First-principles data

r²SCAN predicts that Mn12Y11C18 (I-43m, no. 217) has an energy above the convex hull of 0.0 meV/atom, a cohesive energy of 5.76 eV/atom, a DOS at EF of 0.22 per eV per atom, a γ_band of 20.9 mJ/(mol K²) and a crystallographic density Dx of 5.75 g cm⁻³.

Experiment gives Nb0.8Ta0.2 (alloy, Im-3m) a Sommerfeld coefficient of 7.25 mJ/(mol K²). PBEsol+DMFT gives TaNb4 (I4/m) an electronic specific heat coefficient of 18.215 mJ/(mol K²).

r²SCAN gives tantalum monoxide (TaO) (Pm-3m, no. 221) a 50 K vibrational entropy of 3.0 J/(mol K), a 100 K vibrational entropy of 13.0 J/(mol K), a 200 K vibrational entropy of 31.6 J/(mol K), a 298 K vibrational entropy of 46.4 J/(mol K), a 600 K vibrational entropy of 77.4 J/(mol K) and a 1000 K vibrational entropy of 101.8 J/(mol K).

r²SCAN gives WV4Ta (F-43m, no. 216) an energy above the convex hull of 0.0 meV/atom, a cohesive energy of 5.90 eV/atom, a DOS at EF of 0.24 per eV per atom, a γ_band of 3.36 mJ/(mol K²), a crystallographic density Dx of 10.87 g cm⁻³ and an energy of formation including the spin-orbit interaction of -0.126 eV/atom.

r²SCAN gives ZnPt3Ni12 (P4/mmm, no. 123) an energy above the convex hull of 30 meV/atom, a cohesive energy of 4.74 eV/atom, a DOS at EF of 1.02 per eV per atom, a γ_band of 38.6 mJ/(mol K²), a crystallographic density Dx of 12.06 g cm⁻³ and an energy of formation including the spin-orbit interaction of -0.093 eV/atom.

r²SCAN predicts that Pt8Ni2V (C2/m, no. 12) has an energy above the convex hull of 32 meV/atom, a cohesive energy of 5.64 eV/atom, a DOS at EF of 0.99 per eV per atom, a γ_band of 25.7 mJ/(mol K²), a crystallographic density Dx of 18.14 g cm⁻³ and an energy of formation including the spin-orbit interaction of -0.228 eV/atom.

Experimentally, CdSiP2 (I-42d) has a linear thermal expansion coefficient of 0 10⁻⁶/K (along c, 300 to 570 K) and a standard entropy of 122.2 J/(mol K). GGA-PBEsol gives cadmium silicon phosphide (CdSiP2) (I-42d, no. 122) a directionally averaged linear coefficient of thermal expansion (CTE) at 300 K of 4.168 ×10⁻⁶ K⁻¹, a mode-averaged Grüneisen parameter at T = 300 K of 0.612, an isobaric heat capacity at 300 K of 85.52 J/(mol K) and an absolute entropy at 298.15 K of 107.72 J/(mol K).

r²SCAN predicts that CuIr2La2Si3 (Amm2, no. 38) has an energy above the convex hull of 0.0 meV/atom, a cohesive energy of 5.96 eV/atom, a DOS at EF of 0.47 per eV per atom, a γ_band of 8.88 mJ/(mol K²), a crystallographic density Dx of 8.94 g cm⁻³ and an energy of formation including the spin-orbit interaction of -0.953 eV/atom.

PBEsol+DMFT gives Ni3RhRu4 (Imm2, no. 44) an electronic specific heat coefficient of 30.656 mJ/(mol K²).

PBEsol+DMFT gives Al3Ag3Co2 (P4/mmm, no. 123) (at 10 GPa) an electronic specific heat coefficient of 17.184 mJ/(mol K²).

r2SCAN+rVV10 predicts that TiBa4P4 (P-43n, no. 218) has a 50 K vibrational entropy of 54.0 J/(mol K), a 100 K vibrational entropy of 137.7 J/(mol K), a 200 K vibrational entropy of 261.0 J/(mol K), a 298 K vibrational entropy of 342.0 J/(mol K), a 600 K vibrational entropy of 494.1 J/(mol K) and a 1000 K vibrational entropy of 607.5 J/(mol K).

harmonic phonons in HSE06 (as a correction to r2SCAN's) gives Sn3TiO8 (Immm, no. 71) a vibrational entropy at 298 K (HSE06) of 204 J/(mol K), a CV (298 K, harmonic, HSE06) of 221 J/(mol K), an ω_upper/ω_lower of the lowest phonon gap (HSE06, 1 if none) of 1, a HSE06 highest zone-center phonon frequency without the non-analytical correction of 786 cm-1, a HSE06 most negative phonon frequency (0 if no imaginary modes) of 0 cm-1 and a lowest HSE06 optical phonon frequency at Γ (negative if imaginary) of 110 cm-1.

r²SCAN predicts that InPtSb (F-43m, no. 216) has an energy above the convex hull of 110 meV/atom, a cohesive energy of 4.00 eV/atom, a DOS at EF of 0.30 per eV per atom, a γ_band of 2.10 mJ/(mol K²), a crystallographic density Dx of 10.55 g cm⁻³ and an energy of formation including the spin-orbit interaction of -0.441 eV/atom.

PBEsol+DMFT predicts that Pd2ZrZn (P63/mmc, no. 194) (on the lattice of MgZrPd2) has an electronic specific heat coefficient of 5.548 mJ/(mol K²).

r²SCAN gives AlAu2Mg3 (Ibam, no. 72) an energy above the convex hull of 75 meV/atom, a cohesive energy of 3.04 eV/atom, a DOS at EF of 0.32 per eV per atom, a γ_band of 4.56 mJ/(mol K²), a crystallographic density Dx of 7.16 g cm⁻³ and an energy of formation including the spin-orbit interaction of -0.464 eV/atom.

PBEsol+DMFT gives Pt2Ag3Ti3 (R-3m, no. 166) (1 + 1 superlattice) an electronic specific heat coefficient of 32.616 mJ/(mol K²).

r²SCAN predicts that ScCo6As4 (P-6m2) has an energy above the convex hull of 58 meV/atom, a cohesive energy of 4.33 eV/atom, a DOS at EF of 0.40 per eV per atom, a γ_band of 10.3 mJ/(mol K²) and a crystallographic density Dx of 8.17 g cm⁻³.

PBEsol+DMFT predicts that Al3Ni2Ru (P-3m1, no. 164) has an electronic specific heat coefficient of 8.076 mJ/(mol K²).

r²SCAN gives Cu2PSe3 (Imm2) an energy above the convex hull of 46 meV/atom, a cohesive energy of 3.28 eV/atom, a DOS at EF of 0.26 per eV per atom, a γ_band of 3.66 mJ/(mol K²) and a crystallographic density Dx of 5.32 g cm⁻³.

In the lab, MnMoO4 (C2/m) shows a heat capacity of 124.1 J/(mol K) (298 K). In the lab, MnMoO4 (monoclinic, C2/m) shows a standard entropy of 136 J/(mol K) (298 K). harmonic phonons (r2SCAN+U, with PBEsol+U's Born charges) predicts that wolframite-type manganese molybdate (MnMoO4) has a r2SCAN+U top-to-bottom frequency ratio of the first phonon gap (1 if gapless) of 1.03, a phonon zero-point energy EZP from r2SCAN with a Hubbard U correction of 69.3 meV/atom, a S_vib (298 K, r2SCAN+U) of 113.4 J/(mol K) and a r2SCAN+U harmonic constant-volume heat capacity at 298 K of 112.2 J/(mol K).

r²SCAN predicts that Sn3InRh4Ca2 (P-4m2, no. 115) has an energy above the convex hull of 10 meV/atom, a cohesive energy of 4.46 eV/atom, a DOS at EF of 0.47 per eV per atom, a γ_band of 11.0 mJ/(mol K²), a crystallographic density Dx of 7.51 g cm⁻³ and an energy of formation including the spin-orbit interaction of -0.645 eV/atom.

r²SCAN gives CoYb2H5 (I4mm, no. 107) an energy above the convex hull of 39 meV/atom, a cohesive energy of 3.12 eV/atom, a DOS at EF of 0.57 per eV per atom, a γ_band of 10.64 mJ/(mol K²), a crystallographic density Dx of 8.32 g cm⁻³ and an energy of formation including the spin-orbit interaction of -0.568 eV/atom.

r2SCAN+rVV10, harmonic gives HfBa2S4 (I4/mmm, no. 139) an upper edge divided by lower edge of the lowest-frequency gap in the r2SCAN phonon spectrum (set to 1 without a gap) of 1.16, a r2SCAN-calculated energy of zero-point motion of 29.2 meV/atom and a r²SCAN-calculated S_vib at 298 K of 266.0 J/(mol K).

PBEsol+DMFT predicts that Al2NiFe (P4/mmm, no. 123) has an electronic specific heat coefficient of 6.008 mJ/(mol K²).